La2PtGe3 (lanthanum platinum germanide) in Pmm2, substitutional Sr on the La site (Sr_La) (next to 8 Ge and 4 Pt), 1 of 8 replaced; rVV10; density of electronic states g(E) within roughly 0.4 eV on either side of the Fermi level 0.477 states/eV per atom
Mg8RhPd2 in Immm; DFT-r2SCAN; shear elastic modulus 29.8 GPa; Young's modulus E 78.2 GPa; Poisson coefficient 0.31; crystal density 4.24 g/cc; K 69.6 GPa; universal anisotropic index 1.1
ZrTiInN (zirconium titanium indium nitride) in P63mc, temperature: 300; DFT-HSE06 (remark: without scattering by electrons; metallic, and in good metals electrons carry most of the heat; the lattice part leaves out scattering by electrons, so may be too high); κ_L along the highest-κ_L direction (BTE, HSE06, 300 K) 22.53 W/mK; mean lattice contribution to the thermal conductivity at 300 K with all elements monoisotopic (Boltzmann equation, HSE06) 18.42 W/mK; lattice thermal conductivity along the a axis at 300 K from the Boltzmann transport equation with HSE06 22.53 W/mK; lattice thermal conductivity κ_b at 300 K from HSE06 BTE calculations 22.53 W/mK; κ_L,c (300 K, BTE, HSE06) 6.58 W/mK
tetragonal scheelite bismuth vanadate, substitutional Pb on the Bi site (Pb_Bi), at the allowed chemical potentials that minimize its formation energy; r2SCAN with HSE06 band edges; defect formation energy ΔH_D,q (q = +1, E_F = E_V) 0.22 eV; defect formation energy ΔH_D,q (q = 0, E_F = E_V) 1.27 eV; defect formation energy ΔH_D,q (q = -1, E_F = E_V) 2.06 eV
CaMg4Cu2 intermetallic in Cmmm; DFT-r2SCAN; Ca-site V_zz 1.20 ×10²¹ V/m²; calcium electric field gradient (EFG) asymmetry parameter 0.14; absolute value of the nuclear quadrupole coupling constant of calcium 1.19 MHz; highest-frequency Ca NQR line 0.254 MHz; Cu-site V_zz -1.90 ×10²¹ V/m²; copper electric field gradient (EFG) asymmetry parameter 0.03
HfZnAl intermetallic in Imma; DFT-r2SCAN; atomic volume 16.5 Å3/atom
lanthanum gallate in P63/mmc; r2SCAN+D3(BJ); softest optical mode frequency at q = 0 (negative if unstable) 53.30 cm-1; mean high-frequency relative permittivity 4.117; n_∞ (orientational average) 2.029; refractive index difference n_e − n_o -0.019
Tb3Pt4Si4 (terbium platinum silicide) in Immm; DFT-r2SCAN; formation energy from the elements -1.18 eV per atom